Simulation summary

Task: estimate the DFT (PBEsol) result for Pd2Cu7Al2Sn (No. 44).
Answer: E_f -0.27 eV atom⁻¹

Q: What does r2SCAN meta-GGA give for HfNiCuIn (No. 164)?
A: The E_f is -0.32 eV atom⁻¹.

Task: estimate the optB88-vdW result for CuBi2CrO6 (C2/m) (remark: doubtful: it includes the strain energy of another functional's geometry).
Answer: E_f -1.46 eV atom⁻¹

Q: What does r2SCAN+U give for Cs2NpO2F4 (No. 12)?
A: The E_f is -3.20 eV atom⁻¹.